| Crystal | Space group | Theory | Unit cell volume [Å³] | Number of atoms in the cell |
|---|---|---|---|---|
| C5Si3 | Amm2 | HSE06 hybrid DFT | 154.3 | 16 |